With r2SCAN+U, we obtain for orthorhombic FeF3 (Pmmn) a D_calc of 3.69 g/cm^3 and a signed distance to the hull of all other phases (positive above) of 154 meV per atom. In the lab, FeF3 (R-3c) shows a density of 3.52 g/cm³ (293 K).